First-principles data

formula	space group	system	functional	remark	result
amorphous Ga95Zn5 oxide	-	-	r2SCAN+rVV10	a learned potential made the glass	constant-volume specific heat (harmonic approximation, 100 K) 0.202 kJ/(kg K); constant-volume specific heat (harmonic approximation, 150 K) 0.304 kJ/(kg K); constant-volume specific heat (harmonic approximation, 200 K) 0.384 kJ/(kg K); constant-volume specific heat (harmonic approximation, 250 K) 0.445 kJ/(kg K); constant-volume specific heat (harmonic approximation, 300 K) 0.491 kJ/(kg K); constant-volume specific heat (harmonic approximation, 400 K) 0.551 kJ/(kg K)
Ag4CuF5	I4/m	(100) surface, ending in F over Ag	r2SCAN meta-GGA	-	sphere-integrated magnetic moment of the topmost copper atoms 0.84 Bohr magnetons
YAlSe3	Pm	-	HSE06 hybrid DFT	-	theoretical smallest valence-to-conduction band separation at the same k-point 2.56 eV; bandgap calculated with spin–orbit coupling (SOC) 2.42 eV
cadmium sulphite (CdSO3)	P21/c, no. 14	-	HSE06 hybrid DFT	-	theoretical smallest valence-to-conduction band separation at the same k-point 5.23 eV; bandgap calculated with spin–orbit coupling (SOC) 4.93 eV
copper dibromide (CuBr2)	C2/m, no. 12	-	r2SCAN+U+rVV10	-	absolute value of the nuclear quadrupole coupling constant of bromine 191 MHz; max. NQR freq. (Br) 96.5 MHz
BiIn2Se4	P4/nnc, no. 126	N incorporated on the Se sublattice, Δμ at the growth limit of lowest defect ΔH_f	r2SCAN+rVV10 with HSE06 band edges	further charges may be stable	energy of defect formation with the Fermi level at the gap centre 2.72 eV
stannite Ag2CdSnSe4	-	-	r2SCAN+SOC	The undoped crystal's own electrons and holes change the coefficient by 10 μV/K or more up to 10¹⁸ per cm³ at 300 K, up to 10¹⁹ at 600 K and up to 10²⁰ at 900 K, and the second set's often at heavier doping and lower temperature too. Those values, of which some even have their sign reversed, hang on the gap, and on giving electrons and holes the same relaxation time. r2SCAN usually makes a gap too narrow. HSE06 gives these bands a gap of 0.65 eV	relaxation-time-normalized electrical conductivity of the undoped crystal parallel to the a axis at 300 K 0.089 ×10¹⁸ per Ω m s; relaxation-time-normalized electrical conductivity of the undoped crystal parallel to the a axis at 600 K 0.73 ×10¹⁸ per Ω m s; relaxation-time-normalized electrical conductivity of the undoped crystal parallel to the a axis at 900 K 1.9 ×10¹⁸ per Ω m s; intrinsic electrical conductivity in the c direction divided by the relaxation time at 300 K 0.058 ×10¹⁸ per Ω m s; intrinsic electrical conductivity in the c direction divided by the relaxation time at 600 K 0.55 ×10¹⁸ per Ω m s; intrinsic electrical conductivity in the c direction divided by the relaxation time at 900 K 1.5 ×10¹⁸ per Ω m s
Ca6ZnAl	I4/mmm, no. 139	-	r2SCAN meta-GGA	-	bulk resistivity times mean free path along the axis where the product is largest 27.6 ×10⁻¹⁶ Ω m²
carbon dioxide (CO2)	P42/mnm, no. 136	2 GPa	DD-r2SCANH	-	theoretical E_g 11.57 eV
Mg2Ir3Si	R-3m	-	r2SCAN meta-GGA	-	Bader volume averaged over Mg sites 5.6 Å³; Bader volume averaged over Ir sites 23.8 Å³; Bader volume averaged over Si sites 10.3 Å³
marcasite chromium diantimonide	-	-	BLYP	-	formation energy per atom 0.14 eV atom⁻¹
MgAl2S4	Pnma	(010) surface, ending in half a plane of AlS2 over MgAlS2	r2SCAN meta-GGA	-	shift of the outer Al atoms toward the vacuum, relative to the slab midplane -0.44 angstrom
Mg2MnSbO6	P1	-	r2SCAN+U	-	elastic tensor component C24 25.3 GPa; elastic tensor component C25 -8.0 GPa; elastic tensor component C26 0.7 GPa; elastic tensor component C34 22.1 GPa; elastic tensor component C35 -10.8 GPa; elastic tensor component C36 0.6 GPa
C10H12F2O2S	P21, no. 4	-	r2SCAN+rVV10	-	electron effective mass 2.80 m_0
La2PdZn	P21/m, no. 11	-	r2SCAN meta-GGA	-	avg. Bader charge (La) 1.24 e; avg. Bader charge (Pd) -1.56 e; avg. Bader charge (Zn) -0.92 e
CaLaTeSe	R3m	-	r2SCAN+rVV10	-	bulk resistivity times mean free path along the axis where the product is largest 28.7 ×10⁻¹⁶ Ω m²
Mg4GaGe3	Pmm2, no. 25	-	r2SCAN meta-GGA	-	unscreened Drude plasma frequency ħω_p 4.52 eV; lowest bare plasma energy over all polarisations 3.98 eV; lowest volume plasmon energy E_p 14.48 eV; percentage of solar radiation absorbed by an opaque slab 46 %; VLT (10 nm film) 20 %; spectral width of the indefinite-permittivity range 0.00 eV
Ba2Co9O14	R-3, no. 148	-	r2SCAN+U	-	electron effective mass m_n* (density of states) 2.9 m_0; conduction-band effective DOS at 300 K 1.2e+20 cm⁻³; energy offset of the next same-spin conduction band 0.05 eV; energy offset to the CBM of the other spin channel 0.12 eV; effective mass of a hole (m*_h) 5.8 m_0; density-of-states mass m_d* for holes 9.5 m_0
Y2RhGa6	P-3m1	-	r2SCAN meta-GGA	-	absolute value of the nuclear quadrupole coupling constant of gallium 18.6 MHz; max. NQR freq. (Ga) 10.1 MHz
CoNi2Be3	P-3m1, no. 164	-	r2SCAN meta-GGA	-	modulus of rigidity (G) 140 GPa; tensile modulus 343 GPa
Nb4CN	C2/m, no. 12	-	HSE06 hybrid DFT	-	N(E) within ~0.2 eV of E_F 0.375 states/eV per atom
KTiSnCl6	C2/c, no. 15	-	r2SCAN+U+rVV10	-	magnitude of the Ti spin magnetic moment with spin-orbit coupling 0.84 Bohr magnetons; total spin mag. moment incl. SO coupling 1.00 μB per formula unit
C8H8N18O8	P-1, no. 2	-	r2SCAN+rVV10	-	elastic tensor component C45 1.9 GPa; elastic tensor component C46 -1.8 GPa; elastic tensor component C56 0.7 GPa
TaNbS4	Pm	-	r2SCAN+rVV10	-	Pugh ratio (K/G) 1.64; longitudinal wave speed c_L 4.09 km/s; sound velocity v_T (shear mode) 2.37 km/s; average sound velocity 2.63 km/s; T_Debye 290 K; minimum lattice contribution to the thermal conductivity 0.67 W/mK